[r2SCAN] BaMg8Al4 in I4/mmm, #139: states at the Fermi level = 0.37 per eV per atom
[r2SCAN+rVV10] Mg3AgSb3 in P21/m, #11: volume = 25.7 Å³/atom
[r2SCAN] BaCu8P4 in I4/m, #87: rms displacement along one axis at 298 K (Ba) = 0.110 Å, rms displacement along one axis at 298 K (Cu) = 0.108 Å, rms displacement along one axis at 298 K (P) = 0.083 Å
[r2SCAN] U3Co7B2 in P63/mmc, #194: shear modulus = 96.4 GPa, Young's modulus = 248 GPa, Poisson ratio = 0.28, density = 13 g/cm³, hydrostatic bulk modulus = 192 GPa, universal anisotropy index = 0.21 [measured: density = 12.73 g/cm³ (Dy3Ni7B2 type, X-ray diffraction)]
[HSE06] C20H24Cl2N8Ru in I4: calculated least direct gap = 2.82 eV, calculated band gap with spin-orbit coupling = 2.75 eV
[r2SCAN] La3Ag2Au in P4/mmm: reflectance (450 nm) = 46 %, reflectance (550 nm) = 61 %, reflectance (633 nm) = 52 %, reflectance (650 nm) = 52 %
[HSE06] RbF3 in P212121: calculated least direct gap = 4.34 eV, calculated band gap with spin-orbit coupling = 4.33 eV
[r2SCAN] Ti2PdZn2 in Cmmm, #65: bulk modulus = 129 GPa
[r2SCAN+rVV10 with HSE06 band edges] GaAs (110) [F-43m]/IrP3 (110) [Im-3] heterojunction: valence offset (film less substrate) = -0.904 eV, conduction offset (film less substrate) = -0.293 eV
[r2SCAN] La6Ru2RhAu in R3, #146: interband ε2 (3 eV) = 15, interband ε2 (5 eV) = 6.1
[HSE06] FeO (iron(II) oxide) in C2/c, #15, (10-1) facet, FeO-terminated, with FeO beneath, from the bulk band edges: surface electron affinity = 2.00 eV
[r2SCAN] Al15WO24 in R32, (10-14) surface: surface energy = 2.02 J/m2
[r2SCAN] SrZnSn(PO4)2 in P-1, #2: formation energy = -2.41 eV/atom
[r2SCAN+D3(BJ)] Ba3Ga4Si2 in C2/m, #12: density of states within about 0.2 eV of the Fermi level = 0.417 states/eV per atom
[r2SCAN] Cs2BaOsO6 in Fm-3m, #225: electron effective mass = 0.91 m_e
[r2SCAN] (101)-oriented La9AlSn2 surface in P4/mmm, #123, LaAl-terminated, with 2 La beneath: work function = 2.92 eV
[r2SCAN] Pd5AgAs in P4/mmm: permittivity at 633 nm (ε1) = -2.2, permittivity at 633 nm (ε2) = 18
[r2SCAN+rVV10] EuCd2I6 in R-3m, #166: electron mass (in the ab plane) = 0.53 m_e, electron mass (along c) = 1.8 m_e
[r2SCAN+U] Sr2LaFe2O7 in I4/mmm, #139: unscreened plasma energy of free electrons = 2.18 eV, least unscreened plasma energy over polarisations = 0.35 eV, lowest plasmon = 1.29 eV, width of clear window above plasmon = 1.37 eV, sunlight absorbed by an opaque piece = 76 %, daylight through a 10 nm film = 88 %
[perturbation theory (r2SCAN)] MgGeAs2 (magnesium germanium arsenide) in I-42d, #122: electronic permittivity, as AMSET was given it = 9.9
[r2SCAN with HSE06 band edges] Zn4V2O9 in P21, N on O's site, site 2a at 0.01 0.18 0.08, in the growth that favours it most: formation energy with Fermi level at valence band top (charge +2) = 1.38 eV, formation energy with Fermi level at valence band top (charge -1) = 4.67 eV
[r2SCAN+rVV10] Sr3ZnAl in Cmcm, #63: formation energy = -0.13 eV/atom
[r2SCAN+rVV10 with HSE06 band edges] Ag2Ga2Te3Se in C2, #5, point defect V_Ga, in the growth environment that most promotes this defect (remark: further charges may be stable): formation energy with Fermi level at valence band top (charge -1) = 2.42 eV, formation energy with Fermi level at valence band top (charge -2) = 2.79 eV, formation energy with Fermi level at valence band top (charge -3) = 3.53 eV
[r2SCAN] Mn3Ga2Al2 in I4/mmm, #139: magnetic moment = 0.49 μB/atom